At the WC level, sodium mercury chloride (Na2HgCl4) [Cmmm] shows a unit-cell volume (14 atoms) of 356.1 Å³.
At the PBEsol+SOC level, NaCl-type InTe shows a unit-cell volume of 234.3 Å³ and a number of formula units Z of 4.
According to DFT (r2SCAN), intermetallic ZrNbTc [I4mm] has a unit-cell volume (Z = 2) of 107.5 Å³.
According to SevenNet-l3i5 (machine-learned potential), hafnium zirconium selenide (HfZr3Se8) [Cmmm] (remark: doubtful: it relaxed to a cell whose proportions differ from the given one's by over 8%) has a unit-cell volume of 566.2 Å³ and a number of formula units Z of 2.
According to DFT (r2SCAN), Li3AgU3Se8 [R-3m] has a unit-cell volume (hexagonal axes, Z = 3) of 1112 Å³.
At the DFT (PBEsol) level, CdZn3S2Se2 [Cmm2] shows a unit-cell volume of 352.8 Å³ and a number of formula units Z of 2.
According to DFT (PBEsol), chromium telluride (CrTe2) [Pnnm] (remark: not the ground state) has a unit-cell volume of 138.8 Å³ and a number of atoms in the cell of 6.
According to r2SCAN+rVV10, lithium cadmium aluminum phosphide (LiCdAl3P4) [P-4m2] has a unit-cell volume of 176.7 Å³ and a number of atoms in the cell of 9.
At the DFT (r2SCAN) level, In4Ge2O8(OH)F3 [Pc] shows a unit-cell volume of 476.1 Å³ and a number of atoms in the cell of 38.
According to PET-OMAD-S (machine-learned potential), intermetallic CaAuBi2 [I4/mmm] has a unit-cell volume (16 atoms) of 413.5 Å³.
According to hybrid DFT (HSE06), hafnium vanadium oxide (HfV4O12) [R-3] has a unit-cell volume (hexagonal axes) of 1660 Å³ and a number of formula units Z of 6.
According to PBE+rVV10L, wurtzite CdTe [P63mc] has a unit-cell volume (4 atoms) of 142.0 Å³.
At the PET-MAD-S 1.6+D3(BJ) (machine-learned potential) level, HfZrS4 [P2/m] shows a unit-cell volume (6 atoms) of 135.3 Å³.
According to r2SCAN+rVV10, BaSi2O5 [P-3] has a unit-cell volume of 221.6 Å³ and a number of atoms in the cell of 16.
At the Stillinger-Weber (force field) level, CdZnS2 [P3m1] shows a unit-cell volume (8 atoms) of 177.1 Å³.
At the hybrid DFT (HSE06) level, ordered Mg0.25Zn1.75Ge [P-43m] shows a unit-cell volume of 222.8 Å³, a number of atoms in the cell of 12 and a volume per atom of 18.57 Å³.